DFT results

compound  space group  case  functional  result  expt.
Ca2AuP2  No. 127  -  r²SCAN  crystal density 5.45 g/cm^3; ΔE vs. competing phases 200 meV/atom; cohesion energy 3.79 eV/atom; density of states at the Fermi level 0.40 per eV per atom  -
GdCo3Ga2  No. 191  -  r²SCAN  crystal density 8.77 g/cm^3; ΔE vs. competing phases 82 meV/atom; cohesion energy 4.27 eV/atom; density of states at the Fermi level 0.66 per eV per atom  -
AcIrGaSn2  No. 129  -  BEEF-vdW  crystal density 9.62 g/cm^3; density of states at the Fermi level 0.44 per eV per atom  -
BiCmCl6  P-3  -  r2SCAN+rVV10  crystal density 5.61 g/cm^3; ΔE vs. competing phases 4 meV/atom; cohesion energy 3.74 eV/atom  -
CsKNi3As3  No. 38  -  r2SCAN+rVV10  crystal density 5.26 g/cm^3; cohesion energy 3.61 eV/atom; density of states at the Fermi level 0.60 per eV per atom  -
Y2MnFeO6  P21/c  -  r²SCAN  crystal density 5.71 g/cm^3; ΔE vs. competing phases 14 meV/atom; cohesion energy 6.23 eV/atom; density of states at the Fermi level 0.04 per eV per atom  -
K3Ni2O4(O2)  P1  -  r²SCAN  crystal density 2.75 g/cm^3; cohesion energy 3.81 eV/atom  -
Ba4BeHgAs4  C2/m  -  r2SCAN+rVV10  crystal density 5.10 g/cm^3; ΔE vs. competing phases 62 meV/atom; cohesion energy 3.62 eV/atom  -
KBF2(OH)2  No. 19  -  r2SCAN+rVV10  crystal density 2.30 g/cm^3; cohesion energy 4.69 eV/atom  -
Hg9O  No. 166  -  r²SCAN  crystal density 12.49 g/cm^3; ΔE vs. competing phases 56 meV/atom; cohesion energy 0.73 eV/atom; density of states at the Fermi level 0.28 per eV per atom  -
TlBaO2Br  No. 12  -  r²SCAN  crystal density 6.20 g/cm^3; ΔE vs. competing phases -14 meV/atom; cohesion energy 4.02 eV/atom  -
YRhP  No. 194  -  GGA-PBE  crystal density 6.59 g/cm^3; ΔE vs. competing phases 29 meV/atom; cohesion energy 5.72 eV/atom; density of states at the Fermi level 0.64 per eV per atom  -
Cs2LiBiF6  No. 225  spin polarisation off  r2SCAN+rVV10  crystal density 5.77 g/cm^3; cohesion energy 4.01 eV/atom  -
AgBiSnS3  No. 31  -  r²SCAN  crystal density 5.35 g/cm^3  -
Li5Ti4Ni5Al6  No. 119  -  GGA-PBE  crystal density 4.33 g/cm^3; ΔE vs. competing phases 10 meV/atom; cohesion energy 4.13 eV/atom; density of states at the Fermi level 0.14 per eV per atom  -
rutile SnO2  P42/mnm  -  r2SCAN+rVV10  crystal density 6.95 g/cm^3; ΔE vs. competing phases -548 meV/atom; cohesion energy 5.01 eV/atom  density 6.95 g/cm³ (298 K), cohesive energy 330 kcal/mol
CsBH4 (cesium borohydride)  No. 216  -  r²SCAN  crystal density 2.49 g/cm^3; ΔE vs. competing phases -121 meV/atom; cohesion energy 3.16 eV/atom  CsBH4 (phase not stated): density 2.404 g/cm³ (cubic)
K3S3Cl  Ama2  -  r2SCAN+rVV10  crystal density 2.01 g/cm^3; ΔE vs. competing phases 60 meV/atom; cohesion energy 3.19 eV/atom  -
Mg3Sn2S2  No. 166  -  GGA-PBEsol  crystal density 4.012 g/cm^3; mean NN distance 2.634 Å; unit-cell edge length a 6.146 Å; unit-cell parameter c 14.21 Å; average Mg-site bond length (2 nearest neighbors) 2.501 Å  -
MoPt2  No. 71  -  GGA-PBE  crystal density 17.49 g/cm^3; ΔE vs. competing phases -70 meV/atom; cohesion energy 6.17 eV/atom; density of states at the Fermi level 0.65 per eV per atom  -
RbMnPO4  Pna21  -  r2SCAN+U  crystal density 3.47 g/cm^3  -
Li5InO4  No. 12  -  r²SCAN  crystal density 3.90 g/cm^3; ΔE vs. competing phases 5 meV/atom; cohesion energy 4.13 eV/atom  -
KMgSb  P4/nmm  -  rev-vdW-DF2  crystal density 3.25 g/cm^3; ΔE vs. competing phases -153 meV/atom  -
Zr2NiP2  No. 194  -  r²SCAN  crystal density 6.27 g/cm^3; cohesion energy 5.98 eV/atom; density of states at the Fermi level 0.15 per eV per atom  -